Computed values

r2SCAN+U+rVV10 predicts that monoclinic LiCa2Mg12Ni4AlO20 (C2/m, #12) has a closest approach in energy of the next band to the lowest conduction band in the vicinity of the CBM of 0.00 eV, an effective electron mass mn* in the direction of lowest mass of 2.00 mₑ, a maximum directional electron effective mass of 37.33 mₑ, an energy of the lowest opposite-spin conduction state above the conduction band minimum of 0.00 eV, an energy of the next band above the CBM at the same k-point, relative to the CBM of 0.02 eV and a smallest separation ΔE_min to the next band for near-edge hole states of 0.00 eV.